When MoSeTe (space group Pmma) is calculated with PET-OMAD-S+D3(BJ) (machine-learned potential), the cell volume V (Z = 4) is 249.8 Å³ and the volume per atom is 20.82 Å³.
When Al2As3Ga2N (space group Cm, monoclinic) is calculated with PET-OMAD-S (machine-learned potential), the cell volume V is 306.9 Å³ and the number of formula units Z is 2.
We ran optB88-vdW on NiSi2 (space group Fm-3m) and found that its cell volume V is 163.5 Å³, its number of atoms in the cell is 12 and its volume per atom is 13.63 Å³.
We ran DFT (r2SCAN) on BaIr2P2 (space group P3_221, trigonal) and found that its cell volume V (Z = 3) is 293.9 Å³ and its volume per atom is 19.59 Å³.
When cadmium selenide (space group P4_2/mnm, tetragonal) is calculated with DFT (r2SCAN), the cell volume V is 242.6 Å³, the number of atoms in the cell is 8 and the volume per atom is 30.32 Å³.
When HgTeTl (space group Pnma, orthorhombic) is calculated with DFT-PBEsol, the cell volume V (12 atoms) is 347.1 Å³.
When Co5La2Zn12 (space group R-3m, rhombohedral) is calculated with DFT (r2SCAN), the cell volume V (hexagonal axes) is 872.1 Å³ and the number of formula units Z is 3.
When layered lithium niobite is calculated with SOGGA, the cell volume V is 74.61 Å³ and the number of atoms in the cell is 8.
When In2Ga5PSb6 (space group R3m) is calculated with N12, the cell volume V (hexagonal axes) is 1218 Å³ and the number of formula units Z is 3.
When KNaCaSn (space group F-43m) is calculated with r²SCAN+D3(BJ), the cell volume V (Z = 4) is 477.3 Å³.
We ran DFT (r2SCAN) on titanium phosphide (space group I4_1md, tetragonal) and found that its cell volume V is 125.1 Å³ and its number of formula units Z is 4.
We ran r²SCAN+rVV10 on ScZrTe2 (space group P4mm) and found that its cell volume V is 103.6 Å³ and its number of formula units Z is 1.
We ran r²SCAN+rVV10 on Mo3N2 (space group R-3m, rhombohedral) and found that its cell volume V (hexagonal axes) is 167.1 Å³ and its number of atoms in the cell is 15.
We ran HISS on Ag3Co2 (space group R-3m, rhombohedral) (remark: doubtful: it relaxed to a cell whose proportions differ from the given one's by over 8%) and found that its cell volume V (hexagonal axes, 15 atoms) is 242.4 Å³ and its volume per atom is 16.16 Å³.
When Nb3NiSe6 (space group P6_322, hexagonal) is calculated with DFT (r2SCAN), the cell volume V (Z = 2) is 398.2 Å³.
We ran hybrid DFT (HSE06) on Nb2O7Pb2 (space group Cmc2_1, orthorhombic) and found that its cell volume V is 631.4 Å³, its number of atoms in the cell is 44 and its volume per atom is 14.35 Å³.
When AsMoTe2 (space group P-3m1, trigonal) is calculated with r²SCAN+rVV10, the cell volume V (8 atoms) is 204.9 Å³.
When aluminum monoxide (space group I4/mmm, tetragonal) is calculated with SG4, the cell volume V is 102.4 Å³, the number of formula units Z is 4 and the volume per atom is 12.80 Å³.
We ran PBEsol+D3 on AlAsPTl (space group R3m, rhombohedral) and found that its cell volume V (hexagonal axes, Z = 3) is 296.8 Å³.
We ran DFT (r2SCAN) on AlHfNbO8Zr (space group I-4, tetragonal) and found that its cell volume V (24 atoms) is 252.9 Å³ and its volume per atom is 10.54 Å³.
When ZrCu2Sn (space group Fm-3m) is calculated with DFT (r2SCAN), the cell volume V (16 atoms) is 263.0 Å³ and the volume per atom is 16.43 Å³.
We ran DFT (r2SCAN) on Ga2Mn2Sc (space group I4/mmm, tetragonal) and found that its cell volume V is 170.3 Å³, its number of atoms in the cell is 10 and its volume per atom is 17.03 Å³.
When C5PbSi4 (space group R3m, rhombohedral) is calculated with GFN1-xTB (tight binding), the cell volume V (hexagonal axes, 30 atoms) is 369.7 Å³.
We ran r²SCAN+rVV10 on AsTeSe2 (space group P1) and found that its cell volume V is 254.9 Å³ and its number of atoms in the cell is 8.
When K2AuF (space group R-3m) is calculated with hybrid DFT (HSE06), the cell volume V (hexagonal axes, 12 atoms) is 329.2 Å³.
We ran DFT (r2SCAN) on stannite Cu2HgS4Sn and found that its cell volume V (16 atoms) is 341.2 Å³.
We ran DFT-PBEsol on HfZrC2 (space group R-3m) and found that its cell volume V (hexagonal axes) is 299.6 Å³, its number of formula units Z is 6 and its volume per atom is 12.48 Å³.
When LiNRb2 (space group P-4m2, tetragonal) is calculated with r²SCAN+D3(BJ), the cell volume V (4 atoms) is 108.8 Å³ and the volume per atom is 27.20 Å³.
We ran DFT-PBEsol on As3BGa2 (space group P3m1, trigonal) and found that its cell volume V is 117.6 Å³ and its number of formula units Z is 1.
We ran r²SCAN+rVV10 on Na2MnN2 (space group P-3m1) and found that its cell volume V (Z = 1) is 68.70 Å³.
We ran DFT-PBEsol on Ag4MgP2 (space group P4_2/mnm, tetragonal) and found that its cell volume V is 249.5 Å³, its number of formula units Z is 2 and its volume per atom is 17.82 Å³.
When ordered AlP0.25As0.75 (space group R3m, rhombohedral) is calculated with MS-PBEl, the cell volume V (hexagonal axes) is 544.9 Å³, the number of atoms in the cell is 24 and the volume per atom is 22.71 Å³.